Calculated properties

When GaLa3Ni8 [R3m, No. 160] is calculated with DFT-r2SCAN, the partial DOS of La 5d states at EF per eV and La atom is 0.41, the partial DOS of La 4f states at EF per eV and La atom is 0.054, the partial DOS of Ni 3d states at EF per eV and Ni atom is 0.52, the partial DOS of Ga 4s states at EF per eV and Ga atom is 0.036 and the partial DOS of Ga 4p states at EF per eV and Ga atom is 0.58.
We ran r2SCAN with HSE06 band edges on Mg on Al's site in Cu2Al2TeS3 [C2] (in the growth that favours it most) and found that its formation energy (charge 0, Fermi level at VBM) is 1.52 eV and its formation energy (charge -1, Fermi level at VBM) is 1.63 eV.
We ran SCAN on Ta5ZrCN2 [P3m1] and found that its mean density of states in a window of roughly ±0.2 eV centred on EF is 0.365 states/eV per atom.
When Al3Au3Sr [Pmmn, No. 59] is calculated with DFT-r2SCAN, the ΔHf is -0.6 eV/atom.
We ran r2SCAN+rVV10 on BiRbTe2 [R-3m, No. 166] and found that its rms vibrational amplitude of rubidium along a single axis at T = 298 K is 0.150 Å, its rms vibrational amplitude of bismuth along a single axis at T = 298 K is 0.126 Å and its rms vibrational amplitude of tellurium along a single axis at T = 298 K is 0.120 Å.
We ran DFT-r2SCAN on Au2Pd3Sn2 [R-3m, No. 166] and found that its CIELAB lightness L* is 79, its CIE a* is -3, its b* value is 3 and its C* is 4.
When Cl4FrK2Rb [P2/m, No. 10] is calculated with MS1, the ΔHf is -2.1 eV/atom.
We ran DFT-HSE06 on K2ZrGe2O7 [C2/c] and found that its ΔHf is -2.3 eV/atom.
We ran DFT-r2SCAN on Al4Y3Zn2 [C2/m, No. 12] and found that its bulk modulus K is 77 GPa.
When Pd(111) on MoB2(10−14) (rhombohedral MoB2 structure) is calculated with r2SCAN+rVV10 (remark: this method failed its lab check), the work of separation is 3.82 J/m², the effective work of adhesion min(W_sep, 2γ_metal) is 3.78 J/m² and the Young contact angle θY is 0 degrees.
We ran DFT-HSE06 on Cr2GeS4 [Fd-3m, No. 227] and found that its theoretical direct band gap is 0.42 eV.
We ran DFT-r2SCAN on SiTa2 [I4/mcm, No. 140] (temp. 600 K) and found that its frequency ω at which the normalized cumulative κL reaches 50% is 99 cm-1 and its frequency ω at which the normalized cumulative κL reaches 90% is 148 cm-1.
When SrCaPd10 [Pmmm] is calculated with DFT-r2SCAN, the partial DOS of Sr 4d states at EF per eV and Sr atom is 0.19, the partial DOS of Ca 3d states at EF per eV and Ca atom is 0.14 and the partial DOS of Pd 4d states at EF per eV and Pd atom is 0.90.
When HNaSe [P4/nmm, No. 129] is calculated with LC-ωPBE, the theoretical band-gap energy is 8.3 eV.
We ran DFT-r2SCAN on Co2PdPtGe2 [P4mm] and found that its ΔHf is -0.2 eV/atom.
We ran r2SCAN with HSE06 band edges on BeMn on amorphous SiO2 (remark: a learned potential made the glass; doubtful) and found that its Schottky barrier height for holes is 5.253 eV.
When O replacing Sb (OSb) in half-Heusler PtSbSc is calculated with r2SCAN with HSE06 band edges, the zero-phonon line (ZPL) for electron capture at q = -1 is 0.53 eV, the Franck–Condon shift for electron capture at charge -1 is 0.11 eV, the avg. phonon energy (e⁻ capture at q = -1) is 35 meV, the lower bound on the Huang–Rhys factor S for electron capture in charge state -1 is 3.1, the classical barrier height Eb for radiationless electron capture at defect charge -1 is 0.40 eV and the emission peak energy for radiative electron capture in charge state -1 is 0.42 eV.
When CF2O4S [P42cm, No. 101] is calculated with r2SCAN+rVV10, the G-modulus is 6 GPa and the Young's modulus E is 16 GPa.
When TiN(001) contact to Si(001) with germanium substituted for silicon at the interface (2D concentration of 0.67×10¹⁴ atoms per cm²) is calculated with DFT-r2SCAN (remark: an idealized interface; this method failed its lab check), the segregation energy relative to bulk silicon is -0.16 eV and the change in n-type Schottky barrier height (doped − undoped) is 0.00 eV.
We ran DFT-r2SCAN on MgIn2HfO6 [R3] and found that its rms vibrational amplitude of oxygen in the c direction at 298 K is 0.079 Å and its rms thermal displacement of O atoms normal to the c axis at 298 K is 0.072 Å.
When AlFeH6K [P312, No. 149] is calculated with DFT-r2SCAN, the potassium electric field gradient (Vzz) is -3.31 ×10²¹ V/m², the electric field gradient asymmetry η at the potassium nucleus is 0.00, the K NQCC (absolute value) is 4.83 MHz, the K NQR frequency ν_NQR (highest line) is 2.41 MHz, the iron electric field gradient (Vzz) is 3.49 ×10²¹ V/m² and the electric field gradient asymmetry η at the iron nucleus is 0.00.
When Au3ZnSb2 [I4/mmm] is calculated with DFT-r2SCAN, the CIELAB lightness L* is 91, the CIE a* is 1, the b* value is 1 and the C* is 1.
We ran DFT-r2SCAN on ordered LiTa0.5Nb0.5Se2 [P-6m2, No. 187] and found that its hull distance is 0.0 meV/atom, its atomisation energy per atom is 4.65 eV/atom, its theoretical density is 6.92 g/cm^3 and its formation enthalpy with spin-orbit coupling is -1.192 eV/atom.
When Cr6O11 [P-1, No. 2] is calculated with r2SCAN+U, the shortest Cr–O distance is 1.85 Å.
We ran DFT-HSE06 on Hf3C2N [P-3m1] and found that its wavenumber of the lowest-lying optical phonon at the Brillouin zone centre (negative if imaginary) is 103.2 cm-1.
We ran r2SCAN+U on Sr4MgFe3O12 [Im-3m] and found that its G-modulus is 90.9 GPa, its Young's modulus E is 225 GPa, its Poisson's coefficient ν is 0.23, its theoretical density is 5.32 g/cm^3, its K is 141 GPa and its Ranganathan–Ostoja-Starzewski anisotropy index is 0.04.
We ran DFT-r2SCAN on the (101) surface of Fe5Si2B [I4/mcm] and found that its work function is 4.3 eV.
When CaNa6O4 [P63mc, No. 186] is calculated with DFT-r2SCAN, the shortest Ca–O distance is 2.15 Å and the shortest Na–O distance is 2.24 Å.
We ran SevenNet-0 (machine-learned potential) on Cd2O8Zr3 [C2/m, No. 12] and found that its wavenumber of the lowest-lying optical phonon at the Brillouin zone centre (negative if imaginary) is 80.71 cm-1.
When BeCaCdF4O4S [Pmma, No. 51] is calculated with r2SCAN+U, scaled to measurement, the Eem(Mn²⁺) from r²SCAN+U is 2.07 eV.
We ran DFT-r2SCAN on Pd2Pt3 [I4/mmm, No. 139] and found that its NN Pd–Pd separation is 2.77 Å and its NN Pt–Pt separation is 2.77 Å.
We ran r2SCAN+rVV10 with HSE06 band edges on interstitial Te (Te(i)) in ordered Cd0.75Zn0.25Te [I-42m, No. 121] and found that its free-to-bound emission linewidth at room temperature (electron capture in charge state +1) is 0.23 eV.